Calculations on a (100) slab of Ag₂CdSiSeS₃ (Pmn2₁, #31) (slab: large) with the study of adsorption in HSE06 (starting from r²SCAN's structures) (remark: at this coverage) yield a HSE06 ΔE_ads(H) of 0.87 eV.